Simulation summary

Compound & Symmetry & Case & Theory & Remark & Result & measured \\
\hline
CuFeSi & Cmcm, No. 63 & at a pressure of 16 GPa & HSE06 & - & density of states within about 0.4 eV of the Fermi energy 0.237 states/eV per atom; maximum local spin moment 2.492 Bohr magnetons & - \\
bismuthinite (bismuth sulfide) & - & (100) plane strained biaxially by +1.5% & r2SCAN+D3(BJ)-ATM & - & calculated minimum direct band gap 1.716 eV & Bi2S3 (Pnma): smallest direct gap = 1.7 eV (electrodeposited film) \\
Sc4CaS6 & Cmcm, No. 63 & - & r²SCAN & - & color coordinate L* 43; CIELAB a* 0.00; b* (CIELAB color) -18; metric chroma C*ab 18 & - \\
1L-MoSe2/Au(100) & - & - & r2SCAN+rVV10 with HSE06 band edges & this method failed a lab check: a barrier's change between two contacts, against spectra & Ec − EF at the interface 0.748 eV; EF − Ev at the interface 1.057 eV & - \\
PbBi2F8 & C2/m & - & r²SCAN & - & effective mass of electrons 1.40 mₑ & - \\
RuLiF6 & P312, No. 149 & - & BLYP & doubtful: it includes the strain energy of another functional's geometry & heat of formation -2.20 eV atom⁻¹ & - \\
C8H8ClN3S & P-1, No. 2 & - & r2SCAN+rVV10 & - & K/μ 2.17; longitudinal speed of sound 3.90 km/s; vt 2.08 km/s; average elastic wave velocity vm 2.33 km/s; ΘD 314 K; κL,min 0.92 W/m·K & - \\
IrPTe & P213, No. 198 & - & r²SCAN & - & rms atomic displacement of iridium per Cartesian direction at 0 K 0.026 angstrom; rms atomic displacement of phosphorus per Cartesian direction at 0 K 0.041 angstrom; rms atomic displacement of tellurium per Cartesian direction at 0 K 0.029 angstrom & - \\